{"formula": "Pb3S2Se", "sg": "P-3m1", "xc": "PET-OMAD-S (machine-learned potential)", "volume of the conventional unit cell (12 atoms) [Å³]": 319.3}
{"formula": "Al2CuNi", "sg": "Cmmm", "xc": "DFT-LDA", "unit cell volume (Z = 6) [Å³]": 330.3}
{"formula": "HfSi6C3Ge4", "sg": "Cm", "xc": "SevenNet-0 (machine-learned potential)", "unit cell volume [Å³]": 419.8, "number of atoms in the cell": 28}
{"formula": "LiAlW2O8", "sg": "P2", "xc": "GGA-PBE", "unit cell volume [Å³]": 127.1, "number of atoms in the cell": 12}
{"formula": "NbScSr2O6", "sg": "Pmm2", "xc": "rSCAN", "unit cell volume [Å³]": 133.6, "number of atoms in the cell": 10}
{"formula": "MoNbGe2Si2", "sg": "Pm", "xc": "r²SCAN", "cell volume V (Z = 2) [Å³]": 186.2, "volume per atom [Å³]": 15.52}
{"formula": "AmS2O9", "sg": "P-1", "xc": "r²SCAN", "unit cell volume [Å³]": 334.6, "number of atoms in the cell": 24}
{"formula": "Zn7Cd5Se8S4", "sg": "P1", "xc": "r²SCAN", "unit cell volume (24 atoms) [Å³]": 575.5}
{"formula": "NiRu2IrLa2", "sg": "C2/m", "xc": "MACE-MPA-0 (machine-learned potential)", "unit cell volume [Å³]": 222.1, "number of formula units Z": 2}
{"formula": "Cd7MnSeTe7", "sg": "Pmm2", "xc": "r²SCAN", "unit cell volume [Å³]": 543.6, "number of formula units Z": 1}
{"formula": "PbTi5", "sg": "Cmmm", "xc": "GGA-PBEsol", "volume of the unit cell (12 atoms) [Å³]": 211.4}
{"formula": "Ni3Sn-type LaAl3", "sg": "P63/mmc", "xc": "revPBE+D3", "unit-cell volume [Å³]": 169.1, "number of atoms in the cell": 8, "volume per atom [Å³]": 21.14}
{"formula": "1T-PtTe2", "xc": "r2SCAN+rVV10", "unit cell volume (3 atoms) [Å³]": 75.20, "volume per atom [Å³]": 25.07}
{"formula": "Pd2YSi2", "sg": "I4/mmm", "xc": "PET-OMAD-S (machine-learned potential)", "volume of the unit cell (10 atoms) [Å³]": 166.3}
{"formula": "NbHfC2", "sg": "R3m", "xc": "GGA-PBEsol", "unit-cell volume (hexagonal axes, Z = 3) [Å³]": 142.4, "volume per atom [Å³]": 11.87}
{"formula": "RuNbZrN3", "sg": "P6_322", "xc": "HSE", "unit cell volume (12 atoms) [Å³]": 129.8}
{"formula": "AcH(CN2)", "sg": "Cmcm", "xc": "r²SCAN", "cell volume V [Å³]": 291.0, "number of formula units Z": 4, "volume per atom [Å³]": 14.55}
{"formula": "Sr2AuPd3Ga4", "sg": "P-4m2", "xc": "PET-OMat-S (machine-learned potential)", "unit cell volume [Å³]": 210.0, "number of formula units Z": 1}
{"formula": "TcAcBaN4", "sg": "P2_1/m", "xc": "r²SCAN", "unit cell volume [Å³]": 269.8, "number of formula units Z": 2}
{"formula": "SnRe3C", "sg": "Pm-3m", "xc": "GGA-PBEsol", "cell volume (5 atoms) [Å³]": 69.72}
{"formula": "Ag8Zn2Al", "sg": "C2/m", "xc": "r²SCAN", "conventional cell volume (22 atoms) [Å³]": 361.9, "volume per atom [Å³]": 16.45}
{"formula": "Rh2BaGeP", "sg": "Fmm2", "xc": "HSE", "unit cell volume [Å³]": 411.9, "number of atoms in the cell": 20, "volume per atom [Å³]": 20.59}
{"formula": "AgFeS2O8", "sg": "C2/m", "xc": "r2SCAN+U", "cell volume V (Z = 2) [Å³]": 306.2}
{"formula": "Ir2Mg2Si3", "sg": "C2/m", "xc": "r²SCAN", "unit cell volume (14 atoms) [Å³]": 217.8, "volume per atom [Å³]": 15.56}
{"formula": "L1₂-ordered AgPt3", "xc": "PET-MAD-S 1.6 (machine-learned potential)", "conventional cell volume (Z = 1) [Å³]": 62.69}
{"formula": "LiF", "sg": "Fm-3m", "xc": "GGA-PBE", "volume of the unit cell (Z = 4) [Å³]": 68.42, "volume per atom [Å³]": 8.553}
{"formula": "TiCrNiS4", "sg": "Imma", "xc": "r²SCAN", "cell volume V [Å³]": 479.4, "number of formula units Z": 4, "volume per atom [Å³]": 17.12}
{"formula": "Nb3S2", "sg": "I4/mmm", "xc": "DFT-LDA", "cell volume [Å³]": 162.4, "number of atoms in the cell": 10}
{"formula": "HfMoS4", "sg": "P-6m2", "xc": "DFT-LDA", "volume of the unit cell (6 atoms) [Å³]": 111.1, "volume per atom [Å³]": 18.52}
{"formula": "OsSn7Ga16O32", "sg": "Cm", "xc": "r²SCAN", "volume of the conventional unit cell (112 atoms) [Å³]": 1649}
{"formula": "CdAs", "sg": "Pbca", "xc": "GGA-PBE", "unit cell volume [Å³]": 394.0, "number of formula units Z": 8}
{"formula": "Mg3AlGaO6", "sg": "R3m", "xc": "OFR2", "volume of the unit cell (hexagonal axes, Z = 3) [Å³]": 355.7}